Simulation summary

| Crystal | Space group | System | Functional | Remark | Result |
|---|---|---|---|---|---|
| RbKLiFeF6 | F-43m | - | PBEsol, quasi-harmonic to first order, at constant pressure, with the electrons' part, if any | - | isobaric heat capacity Cp at 300 K (PBEsol) 242 J/(mol K) |
| RuWO5 | I4mm | - | PBEsol+DMFT | - | Sommerfeld coefficient γ 38.647 mJ/(mol K²) |
| NiCu2Sb4 | C2/m | - | PBEsol+DMFT | doubtful: the cells may differ in a second way, such as a distortion that only some of them made, so their differences needn't come from the stated change | Sommerfeld coefficient γ 8.064 mJ/(mol K²) |
| ZrMnCoSn | F-43m | - | PBEsol+DMFT | - | Sommerfeld coefficient γ 4.312 mJ/(mol K²) |
| TiRhAs | Pnma | - | r²SCAN | - | CV at 50 K 15.0 J/(mol K); CV at 100 K 42.0 J/(mol K); CV at 200 K 63.3 J/(mol K); CV at 298 K 69.3 J/(mol K); CV at 600 K 73.5 J/(mol K); CV at 1000 K 74.4 J/(mol K) |
| BaCo6As2 | P4/mmm | +0.8% biaxial strain in the (001) plane | PBEsol+DMFT | - | Sommerfeld coefficient γ 133.02 mJ/(mol K²) |
| La8NiCu2 | C2/m | - | r²SCAN | - | ΔE_hull 34 meV per atom; cohesive energy Ec 4.08 eV per atom; N(EF) 0.87 per eV per atom; γ_band 22.4 mJ/(mol K²); crystal density 6.71 g/cm³ |
| Ta3Fe2Cu | P4/mmm | - | PBEsol+DMFT | - | Sommerfeld coefficient γ 34.236 mJ/(mol K²) |
| LaHfSbO6 | P-31c | - | r²SCAN | - | CV at 50 K 33.3 J/(mol K); CV at 100 K 75.6 J/(mol K); CV at 200 K 137.7 J/(mol K); CV at 298 K 172.8 J/(mol K); CV at 600 K 208.8 J/(mol K); CV at 1000 K 218.7 J/(mol K) |
| melt-quenched amorphous (ZrO2)0.51(TiO2)0.49 | - | - | r2SCAN+rVV10 | a learned potential made the glass | S_vib at T = 300 K 2.12 k_B per atom; zero-point vibrational energy 72.0 meV per atom |
| SrMg3Zn | P21/m | - | r²SCAN | - | ΔE_hull 44 meV per atom; cohesive energy Ec 1.77 eV per atom; N(EF) 0.49 per eV per atom; γ_band 5.85 mJ/(mol K²); crystal density 2.90 g/cm³ |
| KNiPu2S4 | Cmcm | - | r²SCAN | - | ΔE_hull 10 meV per atom; cohesive energy Ec 4.71 eV per atom; N(EF) 0.34 per eV per atom; γ_band 6.48 mJ/(mol K²); crystal density 6.32 g/cm³; spin-orbit-corrected formation energy per atom -1.712 eV per atom |
| K3Pb5ThF17 | Pm | element: F | PET-MAD, harmonic, at constant volume, on a structure that the potential relaxed and DFT didn't | - | harmonic heat capacity at 298 K by a learned potential 603 J/(mol K) |
| ordered Rb0.5K0.5CaSb | P4mm | - | r2SCAN+rVV10 | - | vibrational entropy at 50 K 26.4 J/(mol K); vibrational entropy at 100 K 61.2 J/(mol K); vibrational entropy at 200 K 106.8 J/(mol K); vibrational entropy at 298 K 135.3 J/(mol K); vibrational entropy at 600 K 186.9 J/(mol K); vibrational entropy at 1000 K 225.0 J/(mol K) |
| LiNpN2 | I4_1/amd | - | r²SCAN | - | ΔE_hull 3 meV per atom; cohesive energy Ec 5.15 eV per atom; N(EF) 0.36 per eV per atom; γ_band 3.36 mJ/(mol K²); crystal density 8.68 g/cm³; spin-orbit-corrected formation energy per atom -1.314 eV per atom |
| TiSeTe | P3m1 | on the lattice of MnSeTe | PBEsol+DMFT | - | Sommerfeld coefficient γ 2.817 mJ/(mol K²) |